According to r2SCAN, VMoIr2 (P4/mmm, No. 123) has a V 3d projected DOS at the Fermi level (states/eV per V atom) of 1.03, a Mo 4d projected DOS at the Fermi level (states/eV per Mo atom) of 0.89 and an Ir 5d projected DOS at the Fermi level (states/eV per Ir atom) of 0.52.
According to r²SCAN+rVV10, orthorhombic CrSBr (001)/cubic BaSnO3 (110) has a work of separation of 0.280 J/m2, a closest atomic contact across the interface of 3.07 Å and a dipole potential step across the interface of -0.0586 eV.
According to r²SCAN+U+rVV10 shifted to the HSE06 gap, MnIn3Cl5 (I4/mcm, No. 140) has a zero-frequency electronic refractive index of 2.22, a high-frequency dielectric constant of 4.91, a refractive index at a wavelength of 589 nm of 2.38, a long-wavelength birefringence of 0.123, an optical birefringence at 589 nm of 0.207 and a direct absorption onset at α = 1 μm⁻¹ of 2.52 eV.
At the r2SCAN level, Ti2Pt9Al (P4/mmm) shows a plasma frequency ωp of 2.92 eV, an rms band velocity at the Fermi level of 3.72 ×10⁵ m/s, a resistivity–mean free path product (ρλ) of 23.8 ×10⁻¹⁶ Ω m², an ωp,min of 2.83 eV, a largest principal value of ωp of 2.96 eV and a ρ × λ (best axis) of 23.5 ×10⁻¹⁶ Ω m².
According to r2SCAN, CuTiF6(100) (P-1, No. 2) (terminated by half a layer of Cu, with F beneath) has a directionally averaged tensile surface stress of -0.4 N/m.
According to r2SCAN, double perovskite Ca3OsO6 (remark: the magnetic order is undecided) has a largest site-resolved magnetic moment of 0.92 μB, a magnetization of 0.18 T and an energy advantage of parallel spin alignment over the best alternative arrangement of -1 meV per magnetic atom.
According to r2SCAN, Ru27Si26 (Pm-3m, No. 221) (spin polarisation off) has a calculated band-gap energy of 0.00 eV.
According to r2SCAN, Ca4SiO2 (Pnma, No. 62) has a density of 2.62 g/cm^3, an energy relative to competing phases of 262 meV/atom, a cohesive energy Ec of 4.50 eV per atom and a density of states at the Fermi level of 0.22 per eV per atom.
At the HSE06+D3(BJ) level, As2Se3 (C2/m, No. 12) (under uniaxial strain of -0.5% in the [010] direction) shows a lowest optical phonon frequency at Γ (imaginary shown as negative) of 53.30 cm-1.
According to PBEsol, LiNbO3-type MgTiO3 (R3c, No. 161) (under uniaxial strain of +1% in the [11-20] direction) has a low-frequency dielectric constant of 24.0. Experimentally, unstrained MgTiO3 (R-3) has a static permittivity of 16 (microwave circulator material).
According to TASK, SrCaRuH6 (F-43m, No. 216) has a calculated band-gap energy of 3.18 eV.
According to r2SCAN, interfacial silicon impurity on germanium lattice sites, TiGe2(010) on Ge(001) (1.24×10¹⁴ atoms/cm²) (remark: the contact is strongly strained; an idealized interface; this method failed its lab check) has an energy of the substitutional solute deep inside the Ge region, relative to the primary interface site of 0.07 eV, a substitutional impurity energy in the seventh atomic plane of germanium, referenced to the principal interface site of 0.06 eV, a substitutional impurity energy in the third atomic plane of germanium, referenced to the principal interface site of 0.02 eV, a ΔE (substituting for Ge in Ge atomic layer 2, relative to the main interface site) of 0.06 eV, a relative energy E_rel on a lattice site in the 1st atomic plane of Ge (main interface site taken as zero) of 0.08 eV and a substitutional impurity energy on the germanium site in the second atomic plane of TiGe2, referenced to the principal interface site of 0.00 eV.